Calculated properties

## SiPCl in P-3m1
r2SCAN+rVV10 results
average electron effective mass: 0.34 m₀

## TlCu2TaS4 in Ama2
r2SCAN+rVV10 results
average electron effective mass: 1.35 m₀

## MgZnSe2 in P3m1, +1% biaxial strain in the (0001) plane
DFT (LDA) results
average electron effective mass: 0.12 m₀

## CsAu3Se2 in P-3m1
SCAN results
average electron effective mass: 0.33 m₀

## SrPbMo2O8 in I-4
DFT-PBEsol results
average electron effective mass: 1.65 m₀

## GeSi3 in P3m1, -1% uniaxial strain along [0001]
DFT-PBE results
average electron effective mass: 0.28 m₀

## LiCrS2 in R3m
DFT-r2SCAN results
average electron effective mass: 1.31 m₀

## YIn2Cu3O6 in C2/m
PBEsol+U results
average electron effective mass: 0.54 m₀